PtLa8Se4S3 in R-3m / r2SCAN+rVV10 / interband ε2 (3 eV): 3.7 / interband ε2 (5 eV): 7.0
SnInNi3Se2 in R-3m / DFT (r2SCAN) / interband ε2 (3 eV): 14 / interband ε2 (5 eV): 11